First-principles data

monoclinic Pd3Sb2Sn [P2_1/m] / r²SCAN / Vzz at the Sn nucleus: 10.7 ×10²¹ V/m² / ηQ(Sn): 0.44
orthorhombic AuCsP [Cmce] / r2SCAN+rVV10 / Vzz at the Cs nucleus: -5.16 ×10²¹ V/m² / ηQ(Cs): 0.91 / absolute value of the nuclear quadrupole coupling constant of cesium: 0.428 MHz / highest Cs NQR frequency: 0.084 MHz / Vzz at the P nucleus: 7.18 ×10²¹ V/m² / ηQ(P): 0.56
Ca2PtSnO6 [P21/c] / r²SCAN / Vzz at the Ca nucleus: -2.71 ×10²¹ V/m² / ηQ(Ca): 0.27 / absolute value of the nuclear quadrupole coupling constant of calcium: 2.68 MHz / highest Ca NQR frequency: 0.569 MHz / Vzz at the Sn nucleus: -2.23 ×10²¹ V/m² / ηQ(Sn): 0.18
trigonal BaBr6CsSc [P-31c] / r2SCAN+rVV10 / Vzz at the Cs nucleus: 1.48 ×10²¹ V/m² / ηQ(Cs): 0.00 / absolute value of the nuclear quadrupole coupling constant of cesium: 0.122 MHz / highest Cs NQR frequency: 0.026 MHz / Vzz at the Ba nucleus: 5.91 ×10²¹ V/m² / ηQ(Ba): 0.00
orthorhombic Ir2MgRh [Imma] / r²SCAN / Vzz at the Mg nucleus: 1.42 ×10²¹ V/m² / ηQ(Mg): 0.20 / absolute value of the nuclear quadrupole coupling constant of magnesium: 6.83 MHz / highest Mg NQR frequency: 2.03 MHz / Vzz at the Rh nucleus: 1.67 ×10²¹ V/m²
ScNb2Si2 [P4/mbm] / r²SCAN / Vzz at the Sc nucleus: -1.11 ×10²¹ V/m² / ηQ(Sc): 0.00 / absolute value of the nuclear quadrupole coupling constant of scandium: 5.93 MHz / highest Sc NQR frequency: 1.27 MHz / Vzz at the Nb nucleus: 1.38 ×10²¹ V/m² / ηQ(Nb): 0.79
cubic B12NaY [Fm-3m] / r²SCAN / Vzz at the Na nucleus: 0.00 ×10²¹ V/m² / Vzz at the Y nucleus: 0.00 ×10²¹ V/m² / Vzz at the B nucleus: -1.30 ×10²¹ V/m² / ηQ(B): 0.29 / absolute value of the nuclear quadrupole coupling constant of boron: 1.28 MHz / highest B NQR frequency: 0.648 MHz
orthorhombic CoNiRuW [Pmmm] / r²SCAN / Vzz at the W nucleus: 2.02 ×10²¹ V/m² / ηQ(W): 0.68 / Vzz at the Co nucleus: 2.39 ×10²¹ V/m² / ηQ(Co): 0.58 / absolute value of the nuclear quadrupole coupling constant of cobalt: 24.3 MHz / highest Co NQR frequency: 5.02 MHz
tetragonal BaFeMoP2 [I-4m2] / r²SCAN / Vzz at the Ba nucleus: -11.2 ×10²¹ V/m² / ηQ(Ba): 0.00 / absolute value of the nuclear quadrupole coupling constant of barium: 64.0 MHz / highest Ba NQR frequency: 32.0 MHz / Vzz at the Mo nucleus: 0.64 ×10²¹ V/m² / ηQ(Mo): 0.00
SrAu4Al8Si [I4/mmm] / r²SCAN / Vzz at the Sr nucleus: 5.33 ×10²¹ V/m² / ηQ(Sr): 0.00 / absolute value of the nuclear quadrupole coupling constant of strontium: 39.3 MHz / highest Sr NQR frequency: 6.55 MHz / Vzz at the Si nucleus: -0.62 ×10²¹ V/m² / ηQ(Si): 0.00
rhombohedral Ag15In2La2 [R-3m] / r²SCAN / Vzz at the In nucleus: -10.6 ×10²¹ V/m² / ηQ(In): 0.00 / absolute value of the nuclear quadrupole coupling constant of indium: 198 MHz / highest In NQR frequency: 33.1 MHz
Ba8Cu2Ag [C2/m] / r²SCAN / Vzz at the Cu nucleus: -2.25 ×10²¹ V/m² / ηQ(Cu): 0.67 / absolute value of the nuclear quadrupole coupling constant of copper: 12.0 MHz / highest Cu NQR frequency: 6.41 MHz / Vzz at the Ag nucleus: -5.99 ×10²¹ V/m² / ηQ(Ag): 0.80